Cu2 Ga2 S3 Te1 (#5) | DFT-r2SCAN | unit-cell volume: 329.1 Å³ | number of formula units Z: 2 | volume per atom: 20.57 Å³
O8 Si3 Sn1 (#71) | MACE-MPA-0+D3(BJ) (machine-learned potential) | unit-cell volume (24 atoms): 217.3 Å³
S1 Sr3 Te2 (#139) | PET-OMat-S (machine-learned potential) | unit-cell volume: 417.0 Å³ | number of formula units Z: 2
Sb1 Sc1 Se1 (#129) | DFT (LDA) | unit-cell volume: 136.5 Å³ | number of atoms in the cell: 6
As1 Be2 P3 Sn2 (#5) | r2SCAN+SOC | unit-cell volume (16 atoms): 326.8 Å³ | volume per atom: 20.43 Å³
La4Al5Si3H4 (Pmm2) | DFT-PBE | unit-cell volume: 283.2 Å³ | number of formula units Z: 1
PtPd6Cd (P4/mmm) | DFT-r2SCAN | unit-cell volume: 123.9 Å³ | number of atoms in the cell: 8
Fe5 Si1 Sn2 (#65) | DFT-PBEsol (remark: not the ground state) | unit-cell volume (16 atoms): 200.4 Å³
C3 Hf1 Ti2 (#164) | optPBE-vdW | unit-cell volume (Z = 2): 158.9 Å³
Cs1 I6 K1 Sn1 (#82) | r2SCAN+rVV10 | unit-cell volume (18 atoms): 761.0 Å³ | volume per atom: 42.28 Å³
GeSiO4 (Cmmm) | r2SCAN+D3(BJ) | unit-cell volume: 101.6 Å³ | number of formula units Z: 2 | volume per atom: 8.467 Å³
rutile TiO2 | DFT (LDA) | unit-cell volume (Z = 2): 60.21 Å³
Ge1 Hg1 Li2 S2 Se2 (#42) | revTPSS | unit-cell volume (Z = 4): 741.6 Å³
Co3 S4 Zn1 (#121) | DFT-r2SCAN | unit-cell volume: 294.1 Å³ | number of formula units Z: 2
In7 Na1 Sb7 (#156) | r2SCAN+rVV10 | unit-cell volume (Z = 2): 1019 Å³
Pb7 S2 Se2 Sn1 Te4 (#107) | PET-OMat-S (machine-learned potential) | unit-cell volume: 1024 Å³ | number of formula units Z: 2
Co1 Mo1 Ta6 W4 (#44) | HSE12 | unit-cell volume (Z = 2): 392.0 Å³
NiCo2Te4 (Fd-3m) | DFT-r2SCAN | unit-cell volume: 1171 Å³ | number of formula units Z: 8
Al2 Ca1 Ni2 (#139) | DFT-r2SCAN | unit-cell volume: 171.4 Å³ | number of atoms in the cell: 10
B4 C1 Cl6 O1 (#160) | HSE06+D3 | unit-cell volume (hexagonal axes): 779.8 Å³ | number of formula units Z: 3 | volume per atom: 21.66 Å³
K1 Pd2 Te3 (#166) | DFT-r2SCAN | unit-cell volume (hexagonal axes): 1093 Å³ | number of formula units Z: 6
As1 Be4 Na4 P3 (#44) | HSE12 | unit-cell volume: 418.9 Å³ | number of atoms in the cell: 24
CuSbTe2O8 (Pm) | DFT-PBEsol | unit-cell volume (12 atoms): 194.2 Å³
Ba3 Hg1 Sn2 (#31) | r2SCAN+rVV10 | unit-cell volume (12 atoms): 461.9 Å³